Calculated properties

* WC-type NbN (space group P-6m2): DFT (PBE) density of states within about 0.2 eV of the Fermi level 0.116 states/eV per atom
* α-Sn, biaxial ε_∥ = +1.5%, (001) plane: MACE-MPA-0 (machine-learned potential) energy relative to the unstrained cell 2.001 meV/atom, mean in-plane stress, positive in tension 0.585 GPa
* AuPSe (space group R-3): r2SCAN meta-GGA theoretical band gap 1.40 eV
* Nb₂CP MAX phase: DFT (PBE) density of states within about 0.2 eV of the Fermi level 0.322 states/eV per atom
* CoReO₄ (space group Cmmm): r2SCAN+U+rVV10 largest atomic moment 2.58 μB, magnetisation 0.00 T, lead of parallel spins over the best other order -33 meV per magnetic atom
* Cd₂SeTe(11-20) (space group P3m1), film 8.9 angstroms in thickness: DFT (PBEsol) surface ionization energy 5.59 eV
* CsBiFe2O5 (space group Pmc21): r2SCAN+U volume 15.6 Å³/atom
* SrCr₂O₄ (space group P2₁/m): r2SCAN+U largest atomic moment 2.43 μB, magnetisation 0.00 T, lead of parallel spins over the best other order -30 meV per magnetic atom